## hexagonal Pd<sub>3</sub>Zn [P-6m2]
r²SCAN results
basal-plane ρλ: 7.818 10⁻¹⁶ Ω m²
bulk resistivity × MFP, c direction: 15.52 10⁻¹⁶ Ω m²

## hexagonal ZrAgSn [P6<sub>3</sub>mc]
GGA-PBEsol results
basal-plane ρλ: 62.52 10⁻¹⁶ Ω m²
bulk resistivity × MFP, c direction: 12.62 10⁻¹⁶ Ω m²
Voigt-Reuss-Hill Poisson ratio ν<sub>VRH</sub>: 0.292
polycrystalline longitudinal sound velocity: 4.582 km/s
transverse wave speed c<sub>T</sub> in a polycrystalline solid: 2.484 km/s
Θ<sub>D</sub> (elastic): 303.5 K

## tetragonal IrCu<sub>3</sub> [I4/mmm]
SOGGA results
basal-plane ρλ: 10.31 10⁻¹⁶ Ω m²
bulk resistivity × MFP, c direction: 20.58 10⁻¹⁶ Ω m²